Calculated properties

Crystal & Space group & Theory & Remark & Result \\
\hline
SnSe2 & P42/mnm, #136 & DFT-PBEsol & - & unit cell volume 164.5 Å³; number of formula units Z 2; volume per atom 27.42 Å³ \\
Pd6Au5Zn & Cmmm & DFT-r2SCAN & - & unit cell volume 382.6 Å³; number of formula units Z 2 \\
SnSi2 & Imma, #74 & mBEEF & - & volume of the conventional unit cell 289.0 Å³; number of atoms in the cell 12 \\
cubic diamond (C) & - & DFT-PBEsol & - & conventional cell volume (8 atoms) 44.78 Å³ \\
MgCd2S2Se & Imm2, #44 & DFT-PBEsol & - & unit cell volume 301.1 Å³; number of formula units Z 2 \\
Zn7PdSb16F64 & C2/m & rev-vdW-DF2 & - & cell volume 2628 Å³; number of formula units Z 2 \\
BaAs2 & C2/c, #15 & PET-MAD-S 1.6 (machine-learned potential) & doubtful: it relaxed to a cell whose proportions differ from the given one's by over 8% & cell volume (12 atoms) 347.6 Å³ \\
NbRhPt14 & P4/mmm, #123 & DFT-r2SCAN & - & unit cell volume (Z = 1) 244.6 Å³ \\
LiInI4 & R-3m, #166 & optB88-vdW & - & unit cell volume (hexagonal axes, 36 atoms) 1255 Å³; volume per atom 34.85 Å³ \\
RuAuZnSn & F-43m, #216 & MACE-MPA-0 (machine-learned potential) & - & unit cell volume (Z = 4) 265.5 Å³; volume per atom 16.59 Å³ \\
Zn3CdBi2P2N8 & P1, #1 & DFT-PBEsol & - & cell volume V 202.9 Å³; number of atoms in the cell 16; volume per atom 12.68 Å³ \\
MgGeSe2 & P3m1, #156 & PET-MAD-S 1.6 (machine-learned potential) & - & unit cell volume (Z = 1) 105.5 Å³; volume per atom 26.38 Å³ \\
VNbCB & R3m & DFT-PBEsol & - & cell volume V (hexagonal axes, Z = 3) 124.0 Å³ \\
K3B6O10Cl & R3m, #160 & HSEsol & - & unit-cell volume (hexagonal axes, 60 atoms) 767.4 Å³; volume per atom 12.79 Å³ \\
PtRh2Se5 & P-1, #2 & r2SCAN+rVV10 & - & unit cell volume (Z = 8) 1228 Å³; volume per atom 19.18 Å³ \\
CsTiSe2 & C2/c, #15 & DFT-PBEsol & - & volume of the unit cell 543.6 Å³; number of atoms in the cell 16; volume per atom 33.97 Å³ \\